Computed values

BiInS₃(001) (space group P2₁/m) (top layer S, then Bi, from the bulk band edges) was studied in r2SCAN+rVV10, where its E_vac − E_CBM equals 4.65 eV. Within r2SCAN shifted to the HSE06 gap, matlockite-type samarium oxide chloride (remark: 4f levels left out) is found to have an optical absorption edge at 1 μm⁻¹ (direct transitions only) of 6.82 eV, a theoretical absorption onset energy minus bandgap of 0.61 eV, an optical absorption edge at 10 μm⁻¹ (direct transitions only) of 7.06 eV, a 589 nm absorption coefficient due to k-conserving transitions of 0.00 per μm and an ideal PCE at 0.5 μm absorber thickness (direct transitions only) of 0.0 %. Within r2SCAN, Ca2Au2In (space group P4/mbm) is found to have a theoretical band-gap energy of 0.00 eV. Within r2SCAN, Ca₂Ag₃ZnSn₄ (space group P4̄m2) is found to have a reflectance trough wavelength of 560 nm and a dip reflectance of 48 %. Within HSE06, UAm6O12 (space group R-3) is found to have a theoretical band-gap energy of 0.00 eV. Within rVV10, D022 niobium trialuminide is found to have a V/N of 16.1 Å³/atom. Within HSE06, SrSbO₂Cl (space group Cmcm) is found to have a theoretical direct gap E_g^dir of 4.28 eV, a theoretical band gap in the presence of spin-orbit coupling of 4.19 eV and a theoretical minimum direct band gap with spin-orbit coupling of 4.26 eV. Within PET-OMat-S (machine-learned potential), Cu2CdSiS2Se2 (space group C2) is found to have a B_0 of 66 GPa.